Simulation summary

With rVV10, we obtain for AlBr2I (P-1) (at p = 2 GPa) a computed direct gap E_g,dir of 2.771 eV.
Calculations on the Mössbauer signal from 193Ir nuclei in Ta2CoIrSn2 (Pm) with DFT (r2SCAN) yield an average Mössbauer isomer shift (IS) referenced to iridium metal of 1.28 mm/s.
Calculations on MgGaCrS4 (Imma) with DFT (r2SCAN) yield a NN Cr–S separation of 2.42 Å, a NN Mg–S separation of 2.42 Å and a NN Ga–S separation of 2.45 Å.
With DFT-PBEsol, we obtain for NiZnAs (F-43m) a density of states within about 0.4 eV of the Fermi energy of 0.400 states/eV per atom.
Calculations on AgCuPO4 (I-4) (calculated at 300 K) with DFT (r2SCAN) yield a median group velocity of heat-carrying phonons along the direction of lowest thermal conductivity of 1.5 km/s and a median phonon scattering time for heat-carrying modes in the direction of poorest heat conduction of 15 ps.
With r2SCAN+rVV10, we obtain for Sr2ZnSbP (Cmc21) a C11 of 114 GPa, a C12 of 27.9 GPa, a C13 of 17.7 GPa, a C22 of 79.0 GPa, a C23 of 19.4 GPa and a C33 of 69.6 GPa.
With r2SCAN+rVV10, we obtain for Tl3NbSe4 (I-43m) an electric field gradient V_zz at Tl of -12.8 ×10²¹ V/m², an EFG asymmetry parameter η at the Tl site of 0.00, an electric field gradient V_zz at Nb of 0.00 ×10²¹ V/m², an electric field gradient V_zz at Se of -5.42 ×10²¹ V/m² and an EFG asymmetry parameter η at the Se site of 0.00.
Calculations on MoP (10-10) on top of Ta (100), fit 3 with r2SCAN+rVV10 yield a separation work of 4.81 J m-2, a shortest interatomic distance across the interface of 2.49 Å and a work function of MoP minus that of Ta of 1.46 eV.
With DFT (r2SCAN), we obtain for NiIrSn2 (P-3m1) an unscreened free-carrier plasma energy ħω_p of 6.66 eV, a lowest unscreened intraband plasma energy over electric-field directions of 5.14 eV, a lowest plasmon excitation energy of 16.26 eV, a plasmonic figure of merit −ε′/ε″ at 633 nm of 0.57, a solar absorptance of an opaque sample of 38 % and a T_vis of a 10 nm film of 35 %.
With DFT-PBEsol, we obtain for V2IrC (R3m) (remark: without LO-TO splitting) a maximum zone-center phonon frequency (no LO-TO splitting) of 756 1/cm.
With r2SCAN with HSE06 band edges, we obtain for Cl on O's site in LiHo3Ge2O8F2 (C2/c) (site 8f at 0.16 0.43 0.37) (remark: 4f levels left out) an ε(-/+) − E_v of 4.09 eV and an E_c − ε(-/+) of 2.09 eV.
Calculations on CaPb3 (Pm-3m) with r2SCAN with spin–orbit coupling (remark: The undoped crystal's own electrons and holes change the coefficient by 10 μV/K or more up to 10²⁰ per cm³ at 300 K, up to 10²¹ at 600 K and up to 10²¹ at 900 K, and the second set's often at heavier doping and lower temperature too. Those values, of which some even have their sign reversed, hang on the overlap, and on giving electrons and holes the same relaxation time. r2SCAN can close a real gap. HSE06 gives these bands no gap) yield a σ/τ (undoped, 300 K) of 260 ×10¹⁸ per Ω m s, a σ/τ (undoped, 600 K) of 280 ×10¹⁸ per Ω m s and a σ/τ (undoped, 900 K) of 310 ×10¹⁸ per Ω m s.